DFT results

PrRhIn5 [P4/mmm] was studied in r2SCAN, where its interband ε2 (0.5 eV) equals 33, its interband ε2 (0.75 eV) equals 31, its interband ε2 (1 eV) equals 28, its interband ε2 (1.25 eV) equals 24, its interband ε2 (1.5 eV) equals 26 and its interband ε2 (2 eV) equals 26.
Within r2SCAN, Mg4Rh2Bi5 [P2/m] is found to have an interband ε2 (0.5 eV) of 62, an interband ε2 (0.75 eV) of 48, an interband ε2 (1 eV) of 35, an interband ε2 (1.25 eV) of 28, an interband ε2 (1.5 eV) of 26 and an interband ε2 (2 eV) of 16.